Crystal & Space group & System & Functional & Result \\
\hline
ZrTiRuN$_3$ & P312 & - & DFT-PBEsol & V/N 10.3 Å3/atom \\
Ho3ReB7 & Cmcm & neutral Re vacancy, Re-rich & DFT-r2SCAN & formation energy E$_f$ 4.31 eV \\
DyMo$_6$Se$_8$ & R$\bar{3}$ & - & DFT-r2SCAN & 5d-projected electron count per Dy site in the occupied bands 1.7; 4d-projected electron count per Mo site in the occupied bands 5.2; mean energy of the filled molybdenum 4d states measured from the Fermi level -2.46 eV; 4p-projected electron count per Se site in the occupied bands 4.4; mean energy of the filled selenium 4p states measured from the Fermi level -3.58 eV \\
Sr$_2$LaCu$_3$O$_6$ & P4/mmm & - & DFT-r2SCAN & T$_N$ 202 K; magnetic transition temperature (MFA) 360 K; Curie–Weiss temperature -319 K; spin-wave bandwidth 433 meV; fastest spin-wave speed 130 km/s; minimum magnon velocity v$_{min}$ 12 km/s \\
NbMoB$_3$ & Cmcm & - & DFT-r2SCAN & real dielectric function ε$_1$(633 nm) -14; imaginary dielectric function ε$_2$(633 nm) 23 \\
ordered Mg$_{0.75}$Zn$_{0.25}$O & Imm2 & - & DSH & calculated min. direct gap 6.139 eV \\
AlPSb (Sb fraction 0.9375)/InAs, coherently strained to (001)-oriented InAs & - & - & HSE06 + SOC & conduction band offset ΔE$_c$ (positive if lower in AlP$_{0.0625}$Sb$_{0.9375}$) -1.35 eV; valence band offset ΔE$_v$ (positive if lower in InAs) 0.187 eV; calculated band gap of AlP$_{0.0625}$Sb$_{0.9375}$ 1.46 eV; calculated band gap of InAs 0.300 eV \\
BaSiTe$_3$ & P$\bar{1}$ & - & r²SCAN+rVV10 & V/N 35.6 Å3/atom \\
rock-salt magnesium monoxide & - & complex of aluminum substituting for magnesium and gallium substituting for magnesium & PBE0 & (2+/0) level relative to the valence band maximum 5.68 eV \\
Li$_4$MgNi$_3$O$_8$ & P2/c & - & r²SCAN+U & energy above hull (E$_{hull}$) 16 meV/atom; mass density 4.43 g/cm³ \\
strontium hexafluoroaurate(V) & P$\bar{4}$m2 & n-type carriers & r²SCAN + SOC & absolute Seebeck coefficient S(T = 300 K) at doping level N = 1e+18 cm⁻³ -598 μV/K; absolute Seebeck coefficient S(T = 300 K) at doping level N = 1e+19 cm⁻³ -401 μV/K; absolute Seebeck coefficient S(T = 300 K) at doping level N = 1e+20 cm⁻³ -221 μV/K; absolute Seebeck coefficient S(T = 300 K) at doping level N = 1e+21 cm⁻³ -95 μV/K \\
DyCo(CN)$_6$·4H$_2$O & Cmcm & - & r²SCAN+rVV10 & dysprosium phonon band centre 134 cm-1; cobalt phonon band centre 357 cm-1; carbon phonon band centre 746 cm-1; oxygen phonon band centre 380 cm-1; nitrogen phonon band centre 557 cm-1; hydrogen phonon band centre 1662 cm-1 \\
Hf$_4$FeNi & I422 & - & DFT-r2SCAN & hafnium 5d density of states at the Fermi energy per eV per hafnium atom 0.90; iron 3d density of states at the Fermi energy per eV per iron atom 0.89; nickel 3d density of states at the Fermi energy per eV per nickel atom 0.50 \\
CuAu-I-type PtMn & - & - & PBEsol+DMFT & long-time d-shell moment in the paramagnet (maximum over sites) 3.939 μ_B; largest instantaneous d-shell moment m$_{inst}$ 4.042 μ_B \\
Co4Ni4AsP3 & I4mm & at 10 GPa & r²SCAN+SOC & V/N 10.8 Å3/atom \\
ScNb$_4$Fe$_5$ & P4/mmm & - & vdW-DF & D(E) averaged from about 0.2 eV below to about 0.2 eV above E$_F$ 0.816 states/eV per atom; degree of spin polarisation around E$_F$ 62.01 %; maximum site-projected spin moment 1.182 μ_B \\